DFT results

Formula, Space group, Functional, Result
C6H12MgO14P2, P-1, r2SCAN+rVV10, stiffness coefficient c44 13.6 GPa; stiffness coefficient c55 28.8 GPa; stiffness coefficient c66 22.4 GPa; stiffness coefficient c14 -2.0 GPa; stiffness coefficient c15 -10.0 GPa; stiffness coefficient c16 0.8 GPa
CrUSe3, Pnma, DFT-r2SCAN, stiffness coefficient c44 24.2 GPa; stiffness coefficient c55 40.0 GPa; stiffness coefficient c66 46.0 GPa
YWN3, Cmcm, DFT-r2SCAN, stiffness coefficient c44 53.0 GPa; stiffness coefficient c55 81.5 GPa; stiffness coefficient c66 74.0 GPa
TiSn3O8, Immm, DFT-r2SCAN, stiffness coefficient c44 40.0 GPa; stiffness coefficient c55 99.0 GPa; stiffness coefficient c66 111 GPa